Q: What does r²SCAN+rVV10 with HSE06 band edges give for SiO2(101) (I-42d)/CaF2(111)?
A: The valence band offset ΔE_v (positive if lower in the substrate) is 0.31 eV and the conduction band offset ΔE_c (positive if lower in the substrate) is -1.35 eV.

Q: What does PBEsol + spin-orbit coupling give for MgCu2-type Pt2Sr?
A: The total e–ph coupling constant is 0.45, the proportion of the total e-ph coupling strength λ carried by the three lowest-lying branches is 26 %, the T_c is 0.50 K, the anisotropic superconducting transition temperature is 0.60 K, the superconducting transition temperature from the McMillan formula is 0.55 K and the critical temperature T_c estimated with the Allen–Dynes equation is 0.56 K.
Experiment gives it a superconducting temperature of 0.7 K (C15).

Q: What does r2SCAN give for the (100) surface of In2GaBAs4 (I-4)?
A: The surface energy is 0.88 J m-2.

Q: What does r²SCAN with HSE06's shift give for a-SiAlOxNy (Si:Al = 95:5, O:N = 48:52) (remark: a learned potential made the glass)?
A: The calculated Tauc optical gap is 5.240 eV and the refractive index n at λ = 633 nm is 1.772.

Q: What does r2SCAN give for Mo3Zr2Si4 (#14)?
A: The real permittivity ε′ at 633 nm is -0.93 and the ε″(633 nm) is 20.

Q: What does r2SCAN give for Ca2Pt6SiB (R-3m)?
A: The density of states at the Fermi level with spin-orbit coupling is 0.23 per eV per atom and the cohesive energy E_c including the spin-orbit interaction is 5.42 eV per atom.

Q: What does HSE06+BSE give for potassium ytterbium selenide (KYbSe2) (#194)?
A: The ground-state direct-exciton binding energy is 0.451 eV and the index of refraction n at a wavelength of 589 nm accounting for electron-hole attraction is 2.624.

Q: What does r2SCAN give for Ta3In2Cl9 (#12)?
A: The crystallographic density D_x is 4.95 g/cm^3, the formation energy with respect to competing phases is -9 meV atom⁻¹ and the cohesive energy E_c is 4.26 eV per atom.